DFT (PBEsol) gives AuAlO₂ (Pna2₁) (remark: doubtful) a mean electronic relative permittivity of 4.767 and a long-wavelength refractive index (mean over directions) of 2.183.
DFT (PBEsol) gives In₂Ga₂AlP₅ (Imm2) a mean electronic relative permittivity of 10.37 and a long-wavelength refractive index (mean over directions) of 3.220.
r2SCAN+D4 predicts that CaInAlTe₄ (P4/nbm) (remark: doubtful) has a mean electronic relative permittivity of 8.300 and a long-wavelength refractive index (mean over directions) of 2.881.
DFT (PBEsol) gives Bi2Sb4O8S (P-1) a mean electronic relative permittivity of 7.230 and a long-wavelength refractive index (mean over directions) of 2.689.
r2SCAN meta-GGA gives FrGaO₂ (I4̄2d) (biaxial ε∥ = -3.6%, (001) plane) a mean electronic relative permittivity of 3.533, a long-wavelength refractive index (mean over directions) of 1.880 and a birefringence (extraordinary less ordinary index) of 0.004.
DFT (PBEsol) predicts that LaLuCu₂O₂Se₂ (P4mm) (biaxial ε∥ = +1%, (100) plane) (remark: doubtful) has a mean electronic relative permittivity of 8.602 and a long-wavelength refractive index (mean over directions) of 2.933.
DFT (PBEsol) predicts that YWN₃ (Pm) (remark: doubtful) has a mean electronic relative permittivity of 9.477 and a long-wavelength refractive index (mean over directions) of 3.079.
DFT (PBEsol) gives CaInCl₃ (Cmcm) a mean electronic relative permittivity of 3.873 and a long-wavelength refractive index (mean over directions) of 1.968.
DFT (PBEsol) predicts that Be₄Se₃O (P4̄3m) has a mean electronic relative permittivity of 6.193, a mean lattice thermal conductivity at 300 K of 34.61 W/(m K), a mean lattice thermal conductivity at 300 K with a single isotope of each element of 38.67 W/(m K), a long-wavelength refractive index (mean over directions) of 2.489 and a birefringence (extraordinary less ordinary index) of 0.000.
DFT (PBEsol) predicts that CuAu-type InGaP₂ (biaxial ε∥ = +1.2%, (001) plane) (remark: doubtful) has a mean electronic relative permittivity of 11.59 and a long-wavelength refractive index (mean over directions) of 3.404.
r2SCAN meta-GGA gives Na₂TlNbO₄ (I4̄2m) a mean electronic relative permittivity of 3.628, a long-wavelength refractive index (mean over directions) of 1.905 and a birefringence (extraordinary less ordinary index) of -0.016.
r2SCAN meta-GGA gives CsCaBr₂Cl (Cmmm) a mean electronic relative permittivity of 2.800 and a long-wavelength refractive index (mean over directions) of 1.673.
DFT (PBEsol) predicts that Ba₂SrY₄O₉ (R3) has a mean electronic relative permittivity of 4.162, a long-wavelength refractive index (mean over directions) of 2.040 and a birefringence (extraordinary less ordinary index) of 0.019.
DFT (PBEsol) gives SrLuCuSe2S (Cmc21) (remark: doubtful) a mean electronic relative permittivity of 7.558 and a long-wavelength refractive index (mean over directions) of 2.749.
DFT (PBEsol) gives Rb₂AgAlCl₆ (Fm3̄m) a mean electronic relative permittivity of 3.398, a long-wavelength refractive index (mean over directions) of 1.843 and a birefringence (extraordinary less ordinary index) of 0.000.
r2SCAN+D4 predicts that BaHBrCl (Pm) has a mean electronic relative permittivity of 3.011 and a long-wavelength refractive index (mean over directions) of 1.735.
AK13 gives PbBi2S4 (R-3m) a mean electronic relative permittivity of 9.741 and a long-wavelength refractive index (mean over directions) of 3.121.
r2SCAN meta-GGA predicts that Al₃GaS₄Te₂ (Cm) has a mean electronic relative permittivity of 5.283 and a long-wavelength refractive index (mean over directions) of 2.298.
DFT (PBEsol) gives Mg₂BeHgZn₂Te₆ (C2) (strained +2.25% in shear between [100] and [010]) (remark: doubtful) a mean electronic relative permittivity of 8.304 and a long-wavelength refractive index (mean over directions) of 2.882.
HLE16 predicts that Mg4Al3GaAs4O4 (P1) has a mean electronic relative permittivity of 5.901 and a long-wavelength refractive index (mean over directions) of 2.429.
r2SCAN+D3(BJ) predicts that Ag₆TaNbS₈ (P4̄m2) has a mean electronic relative permittivity of 4.693 and a long-wavelength refractive index (mean over directions) of 2.166.
DFT (PBEsol) gives Li4Tl2ICl5 (I-42m) a mean electronic relative permittivity of 3.639, a long-wavelength refractive index (mean over directions) of 1.907 and a birefringence (extraordinary less ordinary index) of -0.063.
DFT (PBEsol) predicts that Sc5AgS8 (F-43m) (remark: doubtful) has a mean electronic relative permittivity of 7.788, a mean lattice thermal conductivity at 300 K of 2.697 W/(m K), a mean lattice thermal conductivity at 300 K with a single isotope of each element of 2.701 W/(m K) and a long-wavelength refractive index (mean over directions) of 2.791.
DFT-LDA predicts that Li2GaScO4 (P2/m) has a mean electronic relative permittivity of 4.011 and a long-wavelength refractive index (mean over directions) of 2.003.
LDA+U gives ZnAlInTiO₆ (R3) a mean electronic relative permittivity of 4.834, a long-wavelength refractive index (mean over directions) of 2.199 and a birefringence (extraordinary less ordinary index) of -0.127.
r2SCAN+D3(BJ) gives MgZn₂Al₂O₆ (R3m) a mean electronic relative permittivity of 3.340, a long-wavelength refractive index (mean over directions) of 1.827 and a birefringence (extraordinary less ordinary index) of 0.009.
AM05 gives CsRbCdSnCl₆ (R3) a mean electronic relative permittivity of 3.827 and a long-wavelength refractive index (mean over directions) of 1.956.
DFT (PBEsol) predicts that KLiB₂O₄ (I4̄) has a mean electronic relative permittivity of 3.047, a long-wavelength refractive index (mean over directions) of 1.745 and a birefringence (extraordinary less ordinary index) of -0.011.
r2SCAN+D4 gives Cs₂LaBiSe₄ (P2/m) a mean electronic relative permittivity of 6.121 and a long-wavelength refractive index (mean over directions) of 2.474.
PBEsol+D3(BJ) predicts that CaHN (I4mm) (at the lattice parameters of SrHN) has a mean electronic relative permittivity of 4.799, a long-wavelength refractive index (mean over directions) of 2.191 and a birefringence (extraordinary less ordinary index) of -0.181.
DFT (PBEsol) predicts that LiScSnPbO₆ (R3) has a mean electronic relative permittivity of 5.381, a long-wavelength refractive index (mean over directions) of 2.320 and a birefringence (extraordinary less ordinary index) of 0.037.
DFT (PBEsol) gives Cu₂ZnZrSe₄ (I4̄2m) (strained +4.5% in shear between [001] and [100]) (remark: doubtful) a mean electronic relative permittivity of 10.64 and a long-wavelength refractive index (mean over directions) of 3.262.